Calculated properties

r2SCAN predicts that orthorhombic In₄IrEu in No. 63 (remark: metallic, and in good metals electrons carry most of the heat) has a ratio of bulk modulus to shear modulus of 2.20, a longitudinal sound velocity of 3.42 km/s, a vt of 1.82 km/s, an average acoustic velocity of 2.04 km/s, a Debye temp. of 211 K and a κL,min of 0.48 W/(m·K).

r²SCAN+rVV10 gives orthorhombic EuCsSiS₄ in No. 19 (at 600 K) a lattice thermal conductivity along the a axis within a single 100 nm grain of 0.45 W/(m·K), a b-axis lattice thermal conductivity of a single 100 nm grain of 0.61 W/(m·K) and an intragranular κ_lat along the c axis (grain size 100 nm) of 0.28 W/(m·K).

PBEsol gives ScCuZn2 in Fm-3m an enthalpy of formation of -0.28 eV atom⁻¹.

r2SCAN predicts that cubic ZnNi₆Mn in No. 225 has a crystal density of 8.85 g/cm³, a decomposition energy (negative if stable) of 26 meV atom⁻¹, an energy of cohesion of 4.20 eV atom⁻¹ and a DOS at the Fermi level of 0.53 per eV per atom.

LDA gives tetragonal PbCo₇ in No. 139 (remark: doubtful: it includes the strain energy of another functional's geometry) an enthalpy of formation of 0.28 eV atom⁻¹.

r²SCAN+rVV10 gives rhombohedral InMgBaLiTe₃ in No. 160 an enthalpy of formation of -1.14 eV atom⁻¹.

r2SCAN predicts that tetragonal Rh₂Mn₂C in No. 123 has an average volume per atom of 12.9 A^3/atom.

r²SCAN+rVV10 predicts that orthorhombic Cs₃AsSe₄ in No. 62 has a valence-band separation Ev1 − Ev2 of 0.00 eV.

r2SCAN predicts that trigonal PdZn₂Tl₃F₉ in No. 164 has a Pd-projected spin moment magnitude from a calculation with spin-orbit coupling of 1.40 μ_B.

r2SCAN predicts that orthorhombic ErTlF₄ in No. 63 has an enthalpy of formation of -3.59 eV atom⁻¹.

r²SCAN+rVV10 gives PdPtBi4 in P21/c (remark: metallic, and in good metals electrons carry most of the heat) a ratio of bulk modulus to shear modulus of 3.47, a longitudinal sound velocity of 3.18 km/s, a vt of 1.45 km/s, an average acoustic velocity of 1.63 km/s, a Debye temp. of 165 K and a κL,min of 0.39 W/(m·K).

r2SCAN predicts that tetragonal MoCs₂Cl₅ in No. 123 (remark: not the ground state; doubtful) has a hole effective mass (harmonic mean over directions) of 2.343 mₑ.

HSE06 predicts that tetragonal V₂ZrN in No. 129 (on the lattice of ZrTa2N) has a DOS within ~0.2 eV of EF of 0.690 states/eV per atom.

r²SCAN+rVV10 predicts that tetragonal MgBiO₂F in No. 99 (at 600 K) has a phononic part of the thermal conductivity for heat flow along the crystallographic a axis of 4.4 W/(m·K), a lattice thermal conductivity along [010] of 4.4 W/(m·K) and a lattice part of the thermal conductivity along c of 1.6 W/(m·K).

r2SCAN predicts that cubic VLi₆O₅Cl in No. 216 has a ΔE_hull of 26 meV atom⁻¹, an energy of cohesion of 4.60 eV atom⁻¹ and a crystal density of 2.34 g/cm³.

r2SCAN predicts that trigonal Cu₄₃Pt₅K₂ in No. 143 has an average volume per atom of 14.0 A^3/atom.